We ran r²SCAN on HfMnB4 (No. 65) and found that its total spin moment is 0.00 μB per formula unit.